Simulation summary

Na4BeH6 in Cc, monoclinic was studied in r2SCAN meta-GGA, where its energy spacing of the two uppermost valence bands equals 0.05 eV.